Simulation summary

r²SCAN gives Cr2SiB2 (space group P63/mmc) (no spin) an atomic volume of 9.6 Å^3/atom.

PET-MAD-S 1.6 (machine-learned potential) gives H₃KMg (space group Pm3̄m) (-2.25% uniaxial deformation along [111], cell otherwise fixed) an elastic strain energy of 2.113 meV/atom and a tension-positive uniaxial stress of -2.439 GPa.

LDA gives Ca₂Cl₂O (space group Cmmm) an enthalpy of formation of -2.75 eV atom⁻¹.

r2SCAN+rVV10 gives GeHf₂SiTe₂ (space group P4̄m2) a magnetization M of 0.00 μB per atom.

r2SCAN+rVV10 predicts that CsI₃Mn (space group Pm3̄m) has a ρ_calc of 4.93 g cm⁻³, a signed distance to the hull of all other phases (positive above) of 41 meV/atom and an atomization energy per atom of 2.92 eV atom⁻¹.

r²SCAN gives PbP (space group P-6m2) an enthalpy of formation of 0.00 eV atom⁻¹.

LDA gives a freestanding sheet of Hf₃S₅Se₃Zr (space group Pm) (1 monolayer) a surface ionization potential (IP) of 6.09 eV.

r²SCAN gives AlCrO₃ (space group R3̄) an enthalpy of formation of -2.85 eV atom⁻¹.

LDA gives Ge2Ga2Te5 (space group R3m) (+1.5% biaxial strain in the (0001) plane, other dimensions held) (remark: doubtful) a density of states N(E) averaged over approximately E_F ± 0.2 eV of 0.274 states/eV per atom.

r2SCAN, from the optical spectrum gives LuRuSi (space group Pnma) a Drude plasma frequency of 3.23 eV.

HSE06 predicts that perovskite F₃KZn has a computed band gap of 6.36 eV.

PBEsol+DMFT at 600 K predicts that cubic BaFeO₃ (double counting: following, kelvin: 600) has a relative DMFT spectral weight of the magnetic ions at the poorer gap edge (taken as 0 for no gap or a gap set by a wide band) of 0.0 %.

r2SCAN+rVV10 gives AlI₄Na (space group I4̄) a min. optical phonon freq. (Γ point) of 23 cm⁻¹ and a highest phonon frequency at Γ with the non-analytical term correction of 357 cm⁻¹.

r2SCAN, of the electrons alone, at long wavelengths predicts that CsGaO2 (space group Cmc21) has a real part of the refractive index of 1.677 and a birefringence Δn of 0.058.

r²SCAN gives Cu₄FO₄ (space group C2/c) a maximum on-site magnetic moment of 0.52 μB, a μ_0M of 0.00 T, an abs((N_↑ − N_↓)/(N_↑ + N_↓)) at E_F of 0.0 % and an E(lowest non-FM order) − E(FM) of -34.5 meV per magnetic atom.

HSE06 predicts that AgLi₃Te₂ (space group I4̄2d) has a computed E_g^dir of 2.70 eV.

r2SCAN+U predicts that CoFe4GaO8 (space group R3m) has a maximum on-site magnetic moment of 3.95 μB, a μ_0M of 1.24 T and an E(lowest non-FM order) − E(FM) of -62 meV per magnetic atom.

a constant relaxation time in r2SCAN with spin-orbit coupling gives As₂STe₂ (space group R3̄m) (temperature: 600, doping: 20) a S (n-type, 10²⁰ cm⁻³, 600 K, constant τ) of -152 uV/K and a constant-relaxation-time thermoelectric power for 10²⁰ holes/cm³ at 600 K of 235 uV/K.

PBEsol predicts that RuIrAlCu (space group P3m1) has an atomic volume of 13.4 Å^3/atom.

r2SCAN+rVV10 predicts that FeH(OH)F2·H2O (space group C2/m) has a ρ_calc of 2.93 g cm⁻³ and an atomization energy per atom of 3.86 eV atom⁻¹.

PBE gives B₄EuRu₄ (space group P4₂/n) a ρ_calc of 8.78 g cm⁻³, an atomization energy per atom of 6.40 eV atom⁻¹ and a D(E_F) of 0.92 per eV per atom.

r²SCAN gives Au₄LaSb₂ (space group R3̄m) a magnetization M of 0.00 μB per atom.

r2SCAN+rVV10 gives Bi₃BrSe₄ (space group C2/m) a magnetization M of 0.00 μB per atom.

PBE predicts that WMoC (space group P3m1) (on the lattice of HfMoC) has a density of states N(E) averaged over approximately E_F ± 0.2 eV of 0.603 states/eV per atom and a mean magnitude of the group velocity on the Fermi surface of 5.511 10⁵ m/s.